Calculated properties

* TiTa2Nb2 (C2/m, no. 12): PBEsol ω_log (with SOC) 14.3 meV, London magnetic penetration depth of the defect-free crystal with spin-orbit coupling (SOC) 56 nm, superconducting coherence length in the clean limit, including spin-orbit coupling 9.0 nm, Fermi-surface variation of the superconducting energy gap Δ, spin-orbit interaction included 18 %, electron–phonon coupling constant times mean square phonon energy, including spin–orbit coupling 388 meV²